Q: What does SevenNet-l3i5 (machine-learned potential) give for ordered Ba0.5Ca0.5HfO3 (Fm-3m, no. 225)?
A: The longitudinal wave velocity of the polycrystalline aggregate is 6.332 km s⁻¹, the speed of sound (shear waves, polycrystal) is 3.638 km s⁻¹ and the elastic-constant Debye temperature T_D is 495.1 K.

Q: What does GFN1-xTB (tight binding) give for As2 B4 P1 Sb1 (Pmm2, no. 25)?
A: The longitudinal wave velocity of the polycrystalline aggregate is 7.548 km s⁻¹, the speed of sound (shear waves, polycrystal) is 4.650 km s⁻¹ and the elastic-constant Debye temperature T_D is 640.3 K.

Q: What does PBEsol give for As1 Ba2 Bi1 O1 Sr2 (Imm2, no. 44)?
A: The longitudinal wave velocity of the polycrystalline aggregate is 3.485 km s⁻¹, the speed of sound (shear waves, polycrystal) is 1.983 km s⁻¹ and the elastic-constant Debye temperature T_D is 207.2 K.